Calculated properties

Within r2SCAN meta-GGA, tetragonal Cs2PdH4 in P42/mnm, no. 136 (uniaxially strained by +3.6% along [001]) is found to have a lowest optical phonon at the zone centre (negative if imaginary) of 31.46 cm⁻¹, a mean electronic relative permittivity of 2.757, a long-wavelength refractive index (mean over directions) of 1.661 and a birefringence (extraordinary less ordinary index) of 0.019. Within r2SCAN meta-GGA, La5Ir2In2 in Cmce is found to have a mean Bader basin volume (La) of 24.9 Å³, a mean Bader basin volume (Ir) of 29.9 Å³ and a mean Bader basin volume (In) of 41.1 Å³.